compound  space group  method  plasma frequency [eV]  rms Fermi velocity [×10⁵ m/s]  resistivity times mean free path [×10⁻¹⁶ Ω m²]  lowest plasma frequency [eV]  highest plasma frequency [eV]  resistivity times mean free path along best axis [×10⁻¹⁶ Ω m²]
orthorhombic Mg14AlSn  Amm2  r²SCAN  5.64  8.32  13.6  5.60  5.66  13.3
orthorhombic La2IrPdGe4  Amm2  r²SCAN  4.15  5.31  16.4  2.26  4.85  12.4
orthorhombic Y2PdAuGa4  Amm2  r²SCAN  3.44  5.78  26.2  2.77  3.81  20.7
monoclinic Sr2Pd6Bi  C2/m  r²SCAN  3.70  4.65  18.0  3.15  4.34  13.6
tetragonal ordered W0.75Mo0.25Cr  P4/mmm  r²SCAN  5.27  5.61  10.5  5.06  5.38  10.3
tetragonal Cu2TiSb  P4/mmm  r²SCAN  4.32  5.08  13.9  3.64  4.62  12.0
monoclinic La3Ag4In7  C2/m  r²SCAN  3.15  4.72  25.0  2.39  3.70  17.9
tetragonal Ba2AuZn7  P-4m2  r²SCAN  4.36  5.13  14.9  3.69  4.66  12.7